Calculated properties

crystal & space group & case & method & remark & result \\
\hline
ordered AgAl0.5Ga0.5O2 & P-6m2 & 2 + 2 superlattice & LDA & doubtful: it includes the strain energy of another functional's geometry & ΔEf -1.86 eV/atom \\
Au3Sr2BaO6 & C2/m & - & HSE06 & - & ΔEf -1.23 eV/atom \\
Au5Cs6I & C2/m & - & r²SCAN & - & ΔEf -0.54 eV/atom \\
YVO8Se2 & Aem2 & - & r2SCAN + SOC & - & intrinsic conductivity normalised by the relaxation time τ at 900 K 0.0013 ×10¹⁸ per Ω m s \\
inverse Heusler GaFeMn2 & F-43m & - & HSE12 & doubtful & B0 84 GPa \\
BSF & P21/m & - & r2SCANh & - & calculated largest Eg near the Fermi energy 4.004 eV; calculated energy separation between the highest filled and lowest empty states 4.004 eV \\
SbSe & Cmce & - & r2SCAN+D4 & - & crystal density 5.94 g cm⁻³; decomposition energy (negative if stable) 8 meV per atom \\
C18H16B2F8N4 & P-1 & - & HSE06 & - & calculated electronic band gap 2.83 eV \\
TcCoSr2O6 & I4/m & (100) surface, 5.5 Å film & PBEsol & not the ground state & surface energy 0.86 J m-2 \\
TlTi5Se8 & C2/m & - & HSE06 & - & calculated electronic band gap 0.51 eV \\
film of Lu2O3(100) on Ba2OTe(001) & - & - & r2SCAN+rVV10 & - & separation work 0.89 J m-2; closest atomic contact across the interface 2.39 Å; interface dipole potential -0.51 eV \\
PdNiY2C & P4/mmm & - & r²SCAN & - & B0 119 GPa \\
AlPd2La6 & Immm & - & r²SCAN & - & La 5d PDOS at EF (states/eV/La atom) 0.93; La 4f PDOS at EF (states/eV/La atom) 0.11; Pd 4d PDOS at EF (states/eV/Pd atom) 0.12; Al 3p PDOS at EF (states/eV/Al atom) 0.33 \\
Mo9NiSi6 & Cm & - & r2SCAN+rVV10, for the best-conducting or the mean polarisation & above a zero of ε1 at 1.74 eV that is too damped to count & lowest plasmon energy (best-conducting or mean polarization) 22.08 eV \\
BaSbO3 & C2/m & - & r2SCAN shifted to the HSE06 gap & - & refractive index at 589 nm in a direction 25° from the a axis 2.62; refractive index nb at 589 nm 2.63; principal index of refraction at λ = 589 nm with vibration direction 11° from c 2.65 \\
Zn2CoO4 & P4122 & - & r2SCAN+U & - & critical temperature for antiferromagnetic order 14 K; mean-field ordering temperature 20 K; Weiss temperature 1.2 K; energy span of the magnon dispersion 16 meV; maximum magnon velocity 3.3 km s⁻¹; slowest spin-wave velocity vsw 2.3 km s⁻¹ \\